DFT results

Formula & Space group & measured & Functional & Result \\
\hline
Ga₉La₂Ru₃ & Cmcm & - & r²SCAN & distance to the convex hull 26 meV per atom; cohesive energy per atom 4.30 eV atom⁻¹; density of states at the Fermi energy 0.49 per eV per atom; unenhanced Sommerfeld coefficient γ 16.2 mJ/(mol K²); density 8.16 g/cc \\
Sr5Ta4O15 & P-3c1 & - & r²SCAN & lattice vibrational entropy at 50 K 43 J/(mol K); lattice vibrational entropy at 100 K 156 J/(mol K); lattice vibrational entropy at 200 K 374 J/(mol K); lattice vibrational entropy at 298 K 550 J/(mol K); lattice vibrational entropy at 600 K 914 J/(mol K); lattice vibrational entropy at 1000 K 1207 J/(mol K) \\
Ba7Au2N2 & C2/m & - & r²SCAN & distance to the convex hull 95 meV per atom; cohesive energy per atom 3.31 eV atom⁻¹; density of states at the Fermi energy 0.65 per eV per atom; unenhanced Sommerfeld coefficient γ 16.9 mJ/(mol K²); density 4.76 g/cc; heat of formation with spin-orbit effects included -0.518 eV atom⁻¹ \\
AlNTi₂ & P6₃/mmc & Sommerfeld coefficient 5.92 mJ/(mol K²) (MAX phase, low-temperature heat capacity) & r2SCAN with the coupling to phonons & linear specific heat coefficient γ_el (r2SCAN, incl. any SOC correction) 5.52 mJ/(mol K²) \\
Fe5AlSi4 & P4/mmm & - & r²SCAN & distance to the convex hull 18 meV per atom; cohesive energy per atom 4.84 eV atom⁻¹; density of states at the Fermi energy 0.19 per eV per atom; unenhanced Sommerfeld coefficient γ 4.5 mJ/(mol K²); density 6.71 g/cc \\
AlAu₃BaGa & Cmcm & - & r²SCAN & distance to the convex hull 112 meV per atom; cohesive energy per atom 3.66 eV atom⁻¹; density of states at the Fermi energy 0.42 per eV per atom; unenhanced Sommerfeld coefficient γ 5.88 mJ/(mol K²); density 9.24 g/cc; heat of formation with spin-orbit effects included -0.550 eV atom⁻¹ \\
Fe₂O₉Sr₃Tc & C2/m & - & r2SCAN+U & distance to the convex hull 0.0 meV per atom; density of states at the Fermi energy 0.20 per eV per atom; unenhanced Sommerfeld coefficient γ 7.2 mJ/(mol K²); density 5.62 g/cc \\
orthorhombic Ge₂Mo & - & Ge2Mo (β, MoSi2 type, I4/mmm): density 8.91 g/cm³ (calculated from X-ray cell) & r²SCAN & distance to the convex hull 0.0 meV per atom; cohesive energy per atom 4.61 eV atom⁻¹; density of states at the Fermi energy 0.10 per eV per atom; unenhanced Sommerfeld coefficient γ 0.69 mJ/(mol K²); density 8.50 g/cc \\